{"formula": "Ta2Ru4CoNi", "sg": "P4/mmm, #123", "xc": "DFT (r2SCAN)", "unit-cell volume [Å³]": 109.7, "number of atoms in the cell": 8, "volume per atom [Å³]": 13.71}
{"formula": "Gd(NH2)3", "sg": "P63/m, #176", "xc": "r²SCAN+rVV10", "volume of the conventional unit cell (Z = 2) [Å³]": 154.8, "volume per atom [Å³]": 7.740}
{"formula": "Sc2Pd2PBiO2", "sg": "P4mm, #99", "xc": "hybrid DFT (HSE06)", "cell volume V (8 atoms) [Å³]": 135.7}
{"formula": "Sc3IrAg2", "sg": "P-3m1, #164", "xc": "DFT (r2SCAN)", "unit cell volume (Z = 1) [Å³]": 111.6}
{"formula": "InTe (indium(II) telluride)", "sg": "R3m, #160", "xc": "RPBE+D3", "unit-cell volume (hexagonal axes, Z = 6) [Å³]": 439.4}
{"formula": "MgNi4O8", "sg": "R-3m", "xc": "r²SCAN+U", "volume of the unit cell (hexagonal axes, Z = 3) [Å³]": 404.8, "volume per atom [Å³]": 10.38}
{"formula": "rhombohedral barium titanium oxide", "xc": "SevenNet-l3i5 (machine-learned potential)", "conventional cell volume (hexagonal axes, 15 atoms) [Å³]": 203.3}
{"formula": "SrAsNO2", "sg": "P4/mmm, #123", "xc": "MACE-MPA-0 (machine-learned potential)", "cell volume (Z = 1) [Å³]": 59.50}
{"formula": "Rh2Ge", "sg": "Pnma, #62", "xc": "DFT (r2SCAN)", "unit-cell volume (12 atoms) [Å³]": 166.9, "volume per atom [Å³]": 13.91}
{"formula": "Li2RuO3", "sg": "C2/m", "xc": "hybrid DFT (HSE06)", "unit cell volume [Å³]": 215.0, "number of formula units Z": 4}
{"formula": "Mg2In3GaO8", "sg": "R-3m, #166", "xc": "r²SCAN+D4", "volume of the unit cell (hexagonal axes, 42 atoms) [Å³]": 507.7}
{"formula": "Al3B4N", "sg": "P3m1, #156", "xc": "DFT (r2SCAN)", "unit cell volume [Å³]": 77.76, "number of atoms in the cell": 8, "volume per atom [Å³]": 9.720}
{"formula": "Mn3Co3Ga2", "sg": "R3m, #160", "xc": "DFT (r2SCAN)", "cell volume V (hexagonal axes) [Å³]": 291.4, "number of atoms in the cell": 24}
{"formula": "YCuSTe", "sg": "R-3m, #166", "xc": "r²SCAN+D3(BJ)", "cell volume (hexagonal axes) [Å³]": 557.4, "number of formula units Z": 6}
{"formula": "CaScSb", "sg": "I4/mmm, #139", "xc": "PET-OMAD-S (machine-learned potential)", "unit cell volume (12 atoms) [Å³]": 317.4}
{"formula": "Li2Co(PO4)F", "sg": "Pnma, #62", "xc": "r²SCAN+U+rVV10", "conventional cell volume [Å³]": 712.1, "number of formula units Z": 8}
{"formula": "V3Te4", "sg": "C2/m, #12", "xc": "r²SCAN+rVV10", "unit cell volume (14 atoms) [Å³]": 334.0, "volume per atom [Å³]": 23.86}
{"formula": "BiAuO2", "sg": "Cmcm, #63", "xc": "DFT (r2SCAN)", "conventional cell volume (Z = 4) [Å³]": 312.2}
{"formula": "PbW2O8", "sg": "P213, #198", "xc": "DFT (r2SCAN)", "conventional cell volume [Å³]": 797.7, "number of formula units Z": 4, "volume per atom [Å³]": 18.13}
{"formula": "Cs3H2F", "sg": "P4/mmm, #123", "xc": "r²SCAN+rVV10", "volume of the conventional unit cell [Å³]": 151.3, "number of formula units Z": 1}
{"formula": "RbBF4 (rubidium fluoroborate)", "sg": "F-43m, #216", "xc": "DFT (r2SCAN)", "conventional cell volume [Å³]": 440.2, "number of atoms in the cell": 24}
{"formula": "BaSrHf2O6", "sg": "R3, #146", "xc": "SCAN+rVV10", "volume of the unit cell (hexagonal axes) [Å³]": 453.1, "number of formula units Z": 3}
{"formula": "La3ScO6", "sg": "R-3, #148", "xc": "DFT (r2SCAN)", "unit-cell volume (hexagonal axes) [Å³]": 989.4, "number of formula units Z": 6}
{"formula": "Cu2ZnGeS2Se2", "sg": "Fmm2", "xc": "optB88-vdW", "unit cell volume (32 atoms) [Å³]": 677.2}